r2SCAN gives Y5Tl3 (P63/mcm) an energy above hull of 10 meV/atom, a cohesive energy of 3.82 eV/atom, a states at Fermi level of 1.08 per eV per atom, an unenhanced Sommerfeld coefficient of 20.32 mJ/(mol K²), a density of 7.49 g/cm³ and a formation energy with spin-orbit coupling of -0.526 eV/atom.